* InAlBP₃ [Cm]: PET-OMat-S (machine-learned potential) cell volume (Z = 2) 226.5 Å³
* In₆P₄AsSb [Cm]: SevenNet-0 (machine-learned potential) cell volume (Z = 2) 682.6 Å³
* In₆P₂As₃Sb [P4̄m2]: r²SCAN+D3(BJ)-ATM+SOC cell volume 338.6 Å³, number of atoms in the cell 12
* Ni₂CuAuN [P4/mmm]: r2SCAN meta-GGA cell volume (5 atoms) 56.05 Å³
* ordered Ti₁.₅Hf₀.₅Cu [P4/mmm]: r2SCAN meta-GGA cell volume 96.74 Å³, number of atoms in the cell 6, volume per atom 16.12 Å³
* Ti₂NbSi [P4₂/n]: GGA-PBEsol cell volume 514.6 Å³, number of formula units Z 8
* NbTe2 [R3m]: rev-vdW-DF2 cell volume (hexagonal axes, 9 atoms) 238.3 Å³, volume per atom 26.48 Å³
* AlAuF6 [R-3]: r2SCAN meta-GGA cell volume (hexagonal axes) 288.0 Å³, number of formula units Z 3, volume per atom 12.00 Å³
* YZn₅ [F4̄3m]: MACE-MPA-0 (machine-learned potential) cell volume 425.0 Å³, number of atoms in the cell 24, volume per atom 17.71 Å³
* LiTlSSe [I2₁2₁2₁]: r2SCAN meta-GGA cell volume 407.3 Å³, number of atoms in the cell 16
* CsAgHfTeS₂ [P2₁/m]: r2SCAN meta-GGA cell volume (Z = 2) 338.6 Å³
* Ta₈VCrC₈ [P4/m]: GGA-PBEsol cell volume (Z = 1) 207.1 Å³, volume per atom 11.50 Å³
* Y₄Mg₃Zn [Im3̄m]: r2SCAN meta-GGA cell volume 421.3 Å³, number of formula units Z 2
* VW₂SiGe₅ [Cm]: GGA-PBEsol cell volume 259.5 Å³, number of atoms in the cell 18
* WZ AlAs: SCAN cell volume (4 atoms) 91.20 Å³, volume per atom 22.80 Å³
* Sr₂SnS₃F₂ [Pnma]: MS2 cell volume (32 atoms) 670.1 Å³